trigonal Al3BC (#156) by r²SCAN -> TD-DFT optical penetration depth δp at λ = 30.4 nm 94.0 nm, TD-DFT optical penetration depth δp at λ = 58.4 nm 33.8 nm, R(30.4 nm) from TDDFT 0.37 %, R(58.4 nm) from TDDFT 8.6 %